{"compound": "trigonal B₆NP₄As", "space_group": "P3m1", "method": "r2SCAN", "unit cell volume (Z = 1) [Å³]": 133.0}
{"compound": "TaS", "space_group": "P63/mmc", "method": "LDA", "unit cell volume [Å³]": 59.19, "number of formula units Z": 2}
{"compound": "monoclinic Co₂NiSiO₄", "space_group": "Cm", "method": "r²SCAN+U", "unit-cell volume (Z = 2) [Å³]": 180.6, "volume per atom [Å³]": 11.29}
{"compound": "monoclinic AgTeO₄", "space_group": "C2/c", "method": "r2SCAN", "unit-cell volume [Å³]": 311.8, "number of atoms in the cell": 24}
{"compound": "monoclinic NbTaLa₂O₈", "space_group": "C2", "method": "r2SCAN", "unit-cell volume (24 atoms) [Å³]": 332.4}
{"compound": "tetragonal Ba₂Pb₃SrB₂N₆", "space_group": "I4mm", "method": "PBEsol", "volume of the conventional unit cell [Å³]": 518.1, "number of formula units Z": 2}
{"compound": "trigonal GaInN₂", "space_group": "P3m1", "method": "LDA", "unit cell volume [Å³]": 52.03, "number of formula units Z": 1, "volume per atom [Å³]": 13.01}
{"compound": "trigonal AlGa₇S₈", "space_group": "P3m1", "method": "HSE06+D3(BJ)", "conventional cell volume [Å³]": 333.4, "number of atoms in the cell": 16, "volume per atom [Å³]": 20.84}
{"compound": "monoclinic Ga₂Al₂In₂Te₅Se", "space_group": "Cm", "method": "r²SCAN+D3(BJ)", "cell volume V [Å³]": 760.5, "number of atoms in the cell": 24, "volume per atom [Å³]": 31.69}
{"compound": "NbMo3S8", "space_group": "Pmm2", "method": "r²SCAN+D3(BJ)", "cell volume V [Å³]": 218.1, "number of atoms in the cell": 12, "volume per atom [Å³]": 18.18}
{"compound": "cubic antiperovskite K₃OBr", "method": "r²SCAN+rVV10", "cell volume [Å³]": 136.5, "number of formula units Z": 1}
{"compound": "rhombohedral CdMgTe₂", "space_group": "R3̄m", "method": "r²SCAN+rVV10", "cell volume V (hexagonal axes) [Å³]": 322.8, "number of atoms in the cell": 12}
{"compound": "O3-NaRhO2", "space_group": "R-3m", "method": "PBEsol", "volume of the conventional unit cell (hexagonal axes) [Å³]": 128.6, "number of atoms in the cell": 12}
{"compound": "cubic CoRuZrSc", "space_group": "F4̄3m", "method": "HSE06", "remark": "doubtful: a missing or small moment may come from starting with too little spin, or none", "unit cell volume [Å³]": 257.6, "number of formula units Z": 4, "volume per atom [Å³]": 16.10}
{"compound": "VNbCN", "space_group": "P-6m2", "method": "PBEsol", "volume of the conventional unit cell [Å³]": 45.53, "number of atoms in the cell": 4}
{"compound": "cubic SrGeO₃", "space_group": "Pm3̄m", "method": "PBE0", "unit cell volume (Z = 1) [Å³]": 54.70, "volume per atom [Å³]": 10.94}